Simulation summary

We ran r2SCAN+rVV10 on ordered BaMg0.5Cd1.5 (space group R-3m) and found that its unit-cell volume (hexagonal axes, 18 atoms) is 545.0 Å³ and its volume per atom is 30.28 Å³.
We ran r2SCAN+D3(BJ) on Te2Se (space group Pnnm) and found that its unit-cell volume is 198.2 Å³ and its number of formula units Z is 2.
When Ta5W3 (space group Im-3m) is calculated with DFT (PBEsol), the unit-cell volume (16 atoms) is 268.6 Å³.
When cubic zirconia (space group Fm-3m) is calculated with PET-MAD-S 1.6+D3(BJ) (machine-learned potential), the unit-cell volume is 130.3 Å³ and the number of formula units Z is 4.
When KTiO(BO3) (space group P3) is calculated with r2SCAN meta-GGA, the unit-cell volume is 91.21 Å³, the number of atoms in the cell is 7 and the volume per atom is 13.03 Å³.
We ran HSE06 hybrid DFT on Cs2Sn2Cl5I (space group Amm2) and found that its unit-cell volume is 771.2 Å³ and its number of formula units Z is 2.
When AuCu3-type ScGa3 is calculated with r2SCAN meta-GGA, the unit-cell volume (Z = 1) is 67.64 Å³.
When ordered Cd0.8Zn0.2S0.2Te0.8 (space group Cm) is calculated with vdW-DF, the unit-cell volume is 693.7 Å³ and the number of atoms in the cell is 20.
When CdBeSe2 (cadmium beryllium selenide) (space group Cm) is calculated with DFT (PBEsol), the unit-cell volume (Z = 4) is 349.9 Å³.
When Y2AuZn (space group Fm-3m) is calculated with r2SCAN meta-GGA, the unit-cell volume (Z = 4) is 365.9 Å³.
When the Mg-Pt compound MgPt8 (space group I4/mmm) is calculated with PET-OMAD-S (machine-learned potential), the unit-cell volume is 269.1 Å³ and the number of formula units Z is 2.
We ran HSE06 hybrid DFT on Sc4C2SSe (space group P-6m2) and found that its unit-cell volume is 126.0 Å³, its number of formula units Z is 1 and its volume per atom is 15.76 Å³.
When Sm3Pd8Sb4 (samarium palladium antimonide) (space group Fm-3m) is calculated with r2SCAN meta-GGA, the unit-cell volume is 2348 Å³ and the number of atoms in the cell is 120.
When the Pt-Ag-Cu compound Pt3AgCu8 (space group C2/m) is calculated with r2SCAN+rVV10, the unit-cell volume (Z = 2) is 307.4 Å³.
When lithium indium diselenide (space group R-3m) is calculated with HSE06 hybrid DFT, the unit-cell volume (hexagonal axes) is 257.8 Å³ and the number of atoms in the cell is 12.
When Cd3HgBeSTe4 (space group Pm) is calculated with HSE06 hybrid DFT, the unit-cell volume is 612.6 Å³, the number of formula units Z is 2 and the volume per atom is 30.63 Å³.
When the Cu-Ni-Sn compound Cu4NiSn (space group C2) is calculated with HSE12s, the unit-cell volume is 159.7 Å³, the number of atoms in the cell is 12 and the volume per atom is 13.31 Å³.
We ran r2SCAN meta-GGA on the V-Ir compound V7Ir (space group Im-3m) and found that its unit-cell volume is 211.5 Å³, its number of formula units Z is 2 and its volume per atom is 13.22 Å³.
When NbTaGe (niobium tantalum germanide) (space group I4/mmm) is calculated with DFT (PBEsol), the unit-cell volume is 203.6 Å³, the number of formula units Z is 4 and the volume per atom is 16.97 Å³.
When MgAu2SnSe4 (space group I-4) is calculated with r2SCAN meta-GGA, the unit-cell volume is 431.6 Å³ and the number of formula units Z is 2.
We ran HSE06 hybrid DFT on AgSeO3 (space group P21/m) and found that its unit-cell volume (20 atoms) is 253.6 Å³ and its volume per atom is 12.68 Å³.
We ran r2SCAN meta-GGA on the Ti-W-Sn compound TiWSn2 (space group I4/mmm) and found that its unit-cell volume (Z = 4) is 352.8 Å³ and its volume per atom is 22.05 Å³.
When cesium lanthanum sulfate (space group P21/c) is calculated with r2SCAN meta-GGA, the unit-cell volume (48 atoms) is 757.0 Å³.
We ran DFT (PBEsol) on YThP2 (yttrium thorium phosphide) (space group I41/amd) and found that its unit-cell volume (16 atoms) is 373.6 Å³.
When WTeSe (space group P-6m2) is calculated with HSE06+D3, the unit-cell volume (Z = 2) is 125.4 Å³.
We ran r2SCAN+rVV10 on MnHg8P14S (space group Cm) and found that its unit-cell volume is 1039 Å³ and its number of formula units Z is 2.
When CdZn3SSe3 (space group P3m1) is calculated with r2SCAN meta-GGA, the unit-cell volume is 186.8 Å³ and the number of formula units Z is 1.
When Ca3GeN3 (space group R-3) is calculated with r2SCAN+SOC, the unit-cell volume (hexagonal axes) is 677.4 Å³ and the number of formula units Z is 6.
When MnCr2CuN (manganese chromium copper nitride) (space group P4/mmm) is calculated with DFT (PBEsol), the unit-cell volume is 52.27 Å³, the number of atoms in the cell is 5 and the volume per atom is 10.45 Å³.
We ran PET-OMat-S (machine-learned potential) on ordered NaIn0.5Al0.5Te2 (space group I-4) (remark: doubtful: it relaxed to a cell whose proportions differ from the given one's by over 8%) and found that its unit-cell volume is 598.2 Å³, its number of atoms in the cell is 16 and its volume per atom is 37.39 Å³.
When BaSrGa (space group F-43m) is calculated with r2SCAN meta-GGA, the unit-cell volume (Z = 4) is 505.8 Å³ and the volume per atom is 42.15 Å³.
We ran MACE-MPA-0+D3(BJ) (machine-learned potential) on In6P3As2Sb (space group P3m1) and found that its unit-cell volume is 337.6 Å³, its number of formula units Z is 1 and its volume per atom is 28.13 Å³.